Formula & Space group & Case & Functional & Substitutional energy [eV] \\
\hline
reidite (ZrSiO4) & I41/a & Mg substituting for Zr, 1 in 8 & MACE-MPA-0 (machine-learned potential) & 6.62 \\